First-principles data

Q: What does r²SCAN+U+rVV10 give for cubic calcium molybdenum oxide (CaMo2O4) (No. 227) (remark: without scattering by spins)?
A: The r2SCAN+U phonon thermal conductivity in the a direction at room temperature from Boltzmann transport theory is 11.57 W m-1 K-1, the lattice contribution to the thermal conductivity along b at room temperature (Peierls–Boltzmann equation, r2SCAN with a Hubbard U correction) is 11.57 W m-1 K-1, the κ_ph ∥ c (300 K, BTE, r2SCAN with Hubbard U) is 11.57 W m-1 K-1, the average lattice thermal conductivity of the isotopically pure crystal at room temperature (BTE, r2SCAN+U) is 11.98 W m-1 K-1 and the maximum directional κ_L at room temperature from the r2SCAN+U phonon Boltzmann transport equation is 11.57 W m-1 K-1.

Q: What does r²SCAN+U give for orthorhombic lithium nickel tin oxide (LiNiSnO4) (No. 74) (remark: without scattering by spins)?
A: The r2SCAN+U phonon thermal conductivity in the a direction at room temperature from Boltzmann transport theory is 11.80 W m-1 K-1, the lattice contribution to the thermal conductivity along b at room temperature (Peierls–Boltzmann equation, r2SCAN with a Hubbard U correction) is 9.74 W m-1 K-1, the κ_ph ∥ c (300 K, BTE, r2SCAN with Hubbard U) is 8.93 W m-1 K-1, the maximum directional κ_L at room temperature from the r2SCAN+U phonon Boltzmann transport equation is 11.80 W m-1 K-1 and the average lattice thermal conductivity of the isotopically pure crystal at room temperature (BTE, r2SCAN+U) is 10.39 W m-1 K-1.